Calculations on rhombohedral Bi with DFT (PBE) yield a cell volume V (hexagonal axes) of 220.6 Å³ and a number of atoms in the cell of 6.